Calculated properties

When AsVO4 (I41/a) is calculated with r2SCAN, the cell volume V is 256.1 Å³, the number of formula units Z is 4 and the volume per atom is 10.67 Å³.

We ran r2SCAN on Ca2Ni15Al2 (R-3m, No. 166) and found that its cell volume V (hexagonal axes, 57 atoms) is 719.3 Å³.

We ran PBE on NdNi10Ga3 (Fmm2) and found that its cell volume V is 1471 Å³ and its number of formula units Z is 8.

We ran PBEsol on Fe2Ni (I4/mmm, No. 139) and found that its cell volume V is 65.11 Å³ and its number of atoms in the cell is 6.

We ran r2SCAN on Tl3IrF6 (P-3m1, No. 164) and found that its cell volume V is 216.5 Å³, its number of atoms in the cell is 10 and its volume per atom is 21.65 Å³.

When Ba2LaTaO6 (R-3, No. 148) is calculated with PET-OMat-S (machine-learned potential), the cell volume V (hexagonal axes, Z = 3) is 497.2 Å³ and the volume per atom is 16.57 Å³.

When B4N3P (Cm, No. 8) is calculated with PET-OMat-S (machine-learned potential), the cell volume V is 116.8 Å³, the number of atoms in the cell is 16 and the volume per atom is 7.299 Å³.

We ran PBE on Ti4CoAl7 (Imm2) and found that its cell volume V (Z = 2) is 368.9 Å³.

When Y2Co5B4 (Fmmm) is calculated with r2SCAN, the cell volume V (44 atoms) is 491.9 Å³.

We ran r2SCAN on Ca2MgPt4Ge3 (P-4m2, No. 115) and found that its cell volume V is 189.1 Å³ and its number of formula units Z is 1.

We ran PBE+D3 on 3R-cuprous chromite and found that its cell volume V (hexagonal axes, Z = 3) is 128.6 Å³.

We ran r2SCAN on Zn4BeO5 (P21, No. 4) and found that its cell volume V (Z = 2) is 211.8 Å³ and its volume per atom is 10.59 Å³.